First-principles data

compound & space group & measured & method & result \\
\hline
Bi2MgS4 & #12 & - & hybrid DFT (HSE06) & optical permittivity ε_opt 7.95; refractive index n 2.82; refractive index anisotropy (Δn) 0.349; electronic zero-frequency reflectivity R(0) 0.227; electronic polarizability 28.5 Å³ per formula unit \\
LaAlIrO6 & #163 & - & r2SCAN and HSE06 & optical permittivity ε_opt 5.22; phonon contribution to the static permittivity 14.9; refractive index n 2.28; refractive index anisotropy (Δn) 0.153; electronic zero-frequency reflectivity R(0) 0.153; electronic polarizability 16.1 Å³ per formula unit \\
Mo2SeS3 & #187 & - & hybrid DFT (HSE06) & optical permittivity ε_opt 11.7; refractive index n 3.42; refractive index anisotropy (Δn) 1.449; electronic zero-frequency reflectivity R(0) 0.300; electronic polarizability 20.9 Å³ per formula unit \\
ZnInGaO4 & #63 & ZnInGaO4 (phase not stated): electronic permittivity 3.6 & hybrid DFT (HSE06) & optical permittivity ε_opt 3.80; refractive index n 1.95; refractive index anisotropy (Δn) 0.048; electronic zero-frequency reflectivity R(0) 0.104; electronic polarizability 9.62 Å³ per formula unit \\